With DFT (r2SCAN), we obtain for BaAg₂AlS₄ (I222) a shear modulus of 22.2 GPa, a Young's modulus of 58.4 GPa, a Poisson ratio of 0.32, a density of 4.60 g/cm³, a hydrostatic bulk modulus of 50.5 GPa and a universal anisotropy index of 0.35.
Calculations on Y3Pd5 (Cmcm) with DFT (r2SCAN) yield a resistivity at 300 K (a) of 22 μΩ cm, a resistivity at 300 K (b) of 26 μΩ cm and a resistivity at 300 K (c) of 18 μΩ cm.
With DFT (r2SCAN), we obtain for Ba₈Pd₄Pt (R3̄m) a magnetisation of 0.012 T and a spin polarisation at Fermi level of -32 %.
Calculations on BaPtP (P21/c) with r2SCAN+rVV10 yield a field gradient Vzz (Ba) of -5.00 ×10²¹ V/m², a field gradient's asymmetry (Ba) of 0.36, a quadrupole coupling size (Ba) of 28.5 MHz, a highest NQR line (Ba) of 14.6 MHz, a field gradient Vzz (P) of -3.46 ×10²¹ V/m² and a field gradient's asymmetry (P) of 0.95.
Calculations on Al2(SeO3)3·6H2O (P-62c) with r2SCAN+rVV10 yield a mean Bader basin volume (Al) of 3.2 Å³, a mean Bader basin volume (H) of 1.4 Å³, a mean Bader basin volume (Se) of 16.9 Å³ and a mean Bader basin volume (O) of 15.7 Å³.
With r2SCAN+rVV10, we obtain for the (101) surface of Cu2GaAlTe4 (I-42m) (ending in half a plane of Ga over Te, from the bulk band edges) a surface electron affinity of 4.62 eV.
Calculations on Ge₃S₂Se₄ (P3̄m1) with r2SCAN+rVV10 yield a volume of 21.9 Å³/atom.
With HSE06 with spin–orbit coupling, we obtain for electrons in Ga2O3 (Pbcn) a Seebeck coefficient at 600 K (doping 1e+18 per cm³) of -404 μV/K, a Seebeck coefficient at 600 K (doping 1e+19 per cm³) of -213 μV/K and a Seebeck coefficient at 600 K (doping 1e+20 per cm³) of -70 μV/K.